DFT results

We ran r2SCAN with HSE06 band edges on Pr on Mg's site in Mg2NbN3 (C2/c) (remark: further charges may be stable) and found that its number of unpaired spins in the +1 charge state (4f electrons not counted) is 0.00 and its number of unpaired spins in the 0 charge state (4f electrons not counted) is 1.

We ran r2SCAN+rVV10 with HSE06 band edges on Pm on Au's site in AuAlTe2 (Ibam) (remark: further charges may be stable) and found that its number of unpaired spins in the +2 charge state (4f electrons not counted) is 0.00 and its number of unpaired spins in the +1 charge state (4f electrons not counted) is 1.

We ran r2SCAN with HSE06 band edges on Mg on Pr's site in PrBO3 (Pnma) and found that its number of unpaired spins in the +1 charge state (4f electrons not counted) is 0.00, its number of unpaired spins in the 0 charge state (4f electrons not counted) is 1 and its number of unpaired spins in the -1 charge state (4f electrons not counted) is 0.00.

We ran r2SCAN with HSE06 band edges on Mg at the Er position (MgEr) in monoclinic MoErO4Cl (C2/m) and found that its number of unpaired spins in the +1 charge state (4f electrons not counted) is 0.00, its number of unpaired spins in the 0 charge state (4f electrons not counted) is 1 and its number of unpaired spins in the -1 charge state (4f electrons not counted) is 0.00.

We ran r2SCAN with HSE06 band edges on Er at the vanadium position (Er_V) in triclinic VAlO4 (P-1) (site 2i at 0.2 0.1 0.84) and found that its number of unpaired spins in the +3 charge state (4f electrons not counted) is 1, its number of unpaired spins in the +1 charge state (4f electrons not counted) is 1, its number of unpaired spins in the 0 charge state (4f electrons not counted) is 0.00, its number of unpaired spins in the -1 charge state (4f electrons not counted) is 1 and its number of unpaired spins in the -2 charge state (4f electrons not counted) is 0.00.

When Tm at the Ba position (TmBa) in triclinic Ba3Si2B6O16 (P-1) (site 1a at 0 0 0) is calculated with r2SCAN with HSE06 band edges (remark: further charges may be stable), the number of unpaired spins in the +1 charge state (4f electrons not counted) is 0.00 and the number of unpaired spins in the 0 charge state (4f electrons not counted) is 1.

We ran r2SCAN with HSE06 band edges on Pr on Al's site in Al5As3S3 (Pmm2) (site 2g at 0 0.35 0.03) and found that its number of unpaired spins in the +1 charge state (4f electrons not counted) is 1 and its number of unpaired spins in the 0 charge state (4f electrons not counted) is 0.00.

We ran r2SCAN with HSE06 band edges on a Tm dopant on an Ag site in BaSrAg$_{2}$Te$_{2}$F$_{2}$ (P4mm) and found that its number of unpaired spins in the +2 charge state (4f electrons not counted) is 0.00, its number of unpaired spins in the +1 charge state (4f electrons not counted) is 1, its number of unpaired spins in the 0 charge state (4f electrons not counted) is 0.00 and its number of unpaired spins in the -2 charge state (4f electrons not counted) is 0.00.

When Pm at the Sr position (PmSr) in Ga2SrSi2O8 feldspar is calculated with r2SCAN with HSE06 band edges, the number of unpaired spins in the +1 charge state (4f electrons not counted) is 0.00, the number of unpaired spins in the 0 charge state (4f electrons not counted) is 1 and the number of unpaired spins in the -1 charge state (4f electrons not counted) is 0.00.